Computed values

Compound, Symmetry, Case, Theory, Result
PdSe2, P2_1/c, "ε_biax = +2% in the (001) plane, all other strains zero", DFT (LDA), lowest Γ-point phonon frequency excluding acoustic modes (imaginary reported as negative) 47.51 1/cm
NaDyS2, R-3m, under biaxial strain of +2% in the (11-20) plane, DFT-PBEsol, lowest Γ-point phonon frequency excluding acoustic modes (imaginary reported as negative) 105.6 1/cm
BaTa2As2O11, R-3m, under biaxial strain of +2.4% in the (11-20) plane, DFT-r2SCAN, lowest Γ-point phonon frequency excluding acoustic modes (imaginary reported as negative) -75.78 1/cm; mean electronic dielectric constant ε∞ 3.544; static refractive index n(0) averaged over directions 1.883
W2N, P6_3/mmc, under biaxial strain of -0.8% in the (0001) plane, PET-OMAD-S (machine-learned potential), lowest Γ-point phonon frequency excluding acoustic modes (imaginary reported as negative) 87.86 1/cm
Rb2TiCl6, P-3m1, -, DFT-r2SCAN, lowest Γ-point phonon frequency excluding acoustic modes (imaginary reported as negative) 50.39 1/cm; mean electronic dielectric constant ε∞ 3.213; static refractive index n(0) averaged over directions 1.792; refractive index difference ne − no -0.014
Mg2CuAlSe4, I-42m, under biaxial strain of -3% in the (100) plane, PET-OMAD-S (machine-learned potential), lowest Γ-point phonon frequency excluding acoustic modes (imaginary reported as negative) 54.46 1/cm
CaPtGe, Imm2, -, DFT-PBEsol, lowest Γ-point phonon frequency excluding acoustic modes (imaginary reported as negative) 77.42 1/cm
ZnPbF6, R-3, "+3% uniaxial strain along [1-100], other dimensions held", PBE0+SOC, lowest Γ-point phonon frequency excluding acoustic modes (imaginary reported as negative) 78.40 1/cm
LiAgMoO4, I-4, -, SevenNet-0 (machine-learned potential), lowest Γ-point phonon frequency excluding acoustic modes (imaginary reported as negative) 55.56 1/cm
Ag3VSe4, P-43m, -, PET-OMat-S (machine-learned potential), lowest Γ-point phonon frequency excluding acoustic modes (imaginary reported as negative) 35.23 1/cm; directionally averaged lattice thermal conductivity κL at 300 K 1.270 W/(m·K); lattice thermal conductivity (κxx + κyy + κzz)/3 at 300 K with one isotope per element 1.273 W/(m·K)
Nb2Pd, I4/mcm, -, WC, lowest Γ-point phonon frequency excluding acoustic modes (imaginary reported as negative) 80.76 1/cm
wurtzite-derived Zn2PN3, -, under biaxial strain of -2% in the (010) plane, DFT-PBEsol, lowest Γ-point phonon frequency excluding acoustic modes (imaginary reported as negative) 126.4 1/cm; mean electronic dielectric constant ε∞ 5.428; static refractive index n(0) averaged over directions 2.330
TlGa2Al3As6, P3m1, -, DFT-r2SCAN, lowest Γ-point phonon frequency excluding acoustic modes (imaginary reported as negative) 28.56 1/cm
Ca2Pd2Li, Immm, -, MACE-MPA-0 (machine-learned potential), lowest Γ-point phonon frequency excluding acoustic modes (imaginary reported as negative) 87.35 1/cm
NbCo2Cu, Fm-3m, +1.5% biaxial strain in the (001) plane, DFT-r2SCAN, lowest Γ-point phonon frequency excluding acoustic modes (imaginary reported as negative) 204.9 1/cm
CuAl, Pm-3m, under biaxial strain of +2.4% in the (001) plane, EAM (force field), lowest Γ-point phonon frequency excluding acoustic modes (imaginary reported as negative) 326.1 1/cm